Simulation summary

crystal, space group, functional, volume of the unit cell (10 atoms) [Å³]
Sc2BeGe2, Immm, DFT-PBE, 172.0